DFT results

## AgRuNb2 (P4/mmm)
HSE06 results
heat of formation: 0.09 eV atom⁻¹

## BaMnSi2S6 (C2/c)
r²SCAN results
rms displacement of Ba along the a axis at 298 K: 0.171 Å
b-axis RMS displacement of Ba at 298 K: 0.101 Å
root-mean-square displacement of barium along the c axis at 298 K: 0.118 Å
rms displacement of Mn along the a axis at 298 K: 0.142 Å
b-axis RMS displacement of Mn at 298 K: 0.130 Å
root-mean-square displacement of manganese along the c axis at 298 K: 0.108 Å

## RhBiTe (P213)
HSEsol results
heat of formation: -0.60 eV atom⁻¹

## paraelectric antimony sulfide iodide (Pnma), temp. 300 K
r2SCAN+rVV10 results
lattice thermal conductivity κL: 1.5 W/(m K)
isotopically pure κph: 1.5 W/(m K)
lattice thermal conductivity including grain-boundary scattering (100 nm grains): 1.3 W/(m K)
lattice thermal diffusivity αL: 1.1 mm²/s
isochoric heat capacity per unit volume: 1.31 MJ/(m³ K)
mode-heat-capacity-weighted average anharmonic linewidth as a percentage of frequency: 3.3

## Zr5AuZn4 (P4/mmm)
r²SCAN results
Fermi-level density of states g(EF) in the presence of SOC: 0.42 per eV per atom

## CsHS2O6F2 (C2/c), p-type conduction
r2SCAN with spin–orbit coupling results
remark: The holes are so heavy that they may hop rather than move in bands, which the calculation assumes
S (900 K, doping 1e+18 cm⁻³): 792 μV K⁻¹
S (900 K, doping 1e+19 cm⁻³): 593 μV K⁻¹
S (900 K, doping 1e+20 cm⁻³): 394 μV K⁻¹
S (900 K, doping 1e+21 cm⁻³): 190 μV K⁻¹

## TaTi7N8 (Fm-3m)
r²SCAN results
unscreened Drude plasma frequency ħω_p: 7.86 eV
energy of the lowest plasmon mode: 2.95 eV
extent of the optically clear region above the plasmon energy: 0.00 eV
quasi-static Q_LSPR (−ε1/ε2) at 633 nm: 4.8
solar absorptance αs (opaque): 19 %
fraction of daylight transmitted by a 10-nm-thick film: 66 %

## Hf(CN2)2 (Pbcn), at 300 K
r²SCAN results
third- to second-order force ratio F3/F2 in percent at classical thermal displacements: 15